compound & symmetry & method & N(E) within ~0.4 eV of E$_{F}$ [states/eV per atom] & spin polarization near E$_{F}$ [%] & maximum local spin moment [Bohr magnetons] \\
\hline
NiMnBaAs$_{2}$ & F222, no. 22 & DFT (LDA) & 0.798 & 11.54 & 2.545 \\